Computed values

Task: estimate the r²SCAN+rVV10 result for arsenic telluride (001) with a bismuth selenide (0001) overlayer.
Answer: work of separation 0.276 J/m², shortest distance across 3.26 Å and interface dipole 0.00290 eV

Q: What does r²SCAN+rVV10 give for copper indium sulfide (110) with a calcium fluoride (110) overlayer?
A: The work of separation is 0.764 J/m², the shortest distance across is 2.15 Å and the interface dipole is -1.98 eV.

Q: What does r²SCAN+rVV10 give for indium antimonide (110) with a lanthanum chromite (100) overlayer?
A: The work of separation is 0.814 J/m², the shortest distance across is 2.17 Å and the interface dipole is -0.669 eV.

Q: What does r²SCAN+rVV10 give for Ca3BiN (110) with a sodium chloride (110) overlayer?
A: The work of separation is 0.734 J/m², the shortest distance across is 2.41 Å and the interface dipole is 1.31 eV.

Q: What does r²SCAN+rVV10 give for LaZn5 (0001) with a Cu2SnTe3 (121) overlayer?
A: The work of separation is 1.65 J/m², the shortest distance across is 2.62 Å and the contact potential is 0.972 eV.

Q: What does r²SCAN+rVV10 give for Ba2ZrO4 (001) with a TiAlN2 (001) [rock salt (100)] overlayer (remark: this method failed a lab check: work of separation)?
A: The work of separation is 1.49 J/m².

Q: What does r²SCAN+rVV10 give for R-3m KNdS2(10-14) on P42/mnm SnO2(101), fit 2?
A: The work of separation is 0.965 J/m², the shortest distance across is 2.36 Å and the interface dipole is -1.77 eV.

Task: estimate the r²SCAN+rVV10 result for ferroelectric orthorhombic zirconia (100) with a gallium fluoride (01-12) overlayer.
Answer: work of separation 2.16 J/m², shortest distance across 1.89 Å and interface dipole 2.77 eV

Task: estimate the r²SCAN+rVV10 result for Pnma YScO3(100) on Pnma Bi2S3(100).
Answer: work of separation 0.656 J/m², shortest distance across 2.34 Å and interface dipole -0.509 eV

Q: What does r²SCAN+rVV10 give for cubic zinc sulfide (100) with a cesium chloride (110) overlayer?
A: The work of separation is 0.453 J/m², the shortest distance across is 2.31 Å and the interface dipole is -1.43 eV.

Q: What does r²SCAN+rVV10 give for Pnma Ca3SiO(110) on F-43m BeS(111)A, fit 3?
A: The work of separation is 0.972 J/m², the shortest distance across is 2.17 Å and the interface dipole is -0.523 eV.

Task: estimate the r²SCAN+rVV10 result for Fm-3m NaF(100) on P63/mmc BN(0001), fit 2.
Answer: work of separation 0.285 J/m², shortest distance across 2.98 Å and interface dipole -0.246 eV

Task: estimate the r²SCAN+rVV10 result for hafnium disulfide (0001) with a cobalt disilicide (111) overlayer (remark: this method failed a lab check: work of separation).
Answer: work of separation 0.55 J/m²

Task: estimate the r²SCAN+rVV10 result for Sr3Ti2O7 (001) with a cubic lanthanum (100) overlayer (remark: this method failed a lab check: work of separation).
Answer: work of separation 1.65 J/m²

Task: estimate the r²SCAN+rVV10 result for c-BN (110) with a rubidium hydride (100) overlayer.
Answer: work of separation 0.77 J/m², shortest distance across 1.23 Å and interface dipole -2.70 eV

Q: What does r²SCAN+rVV10 give for silicon (100) with a zirconium monogermanide (110) overlayer (remark: this method failed a lab check: work of separation)?
A: The work of separation is 1.97 J/m².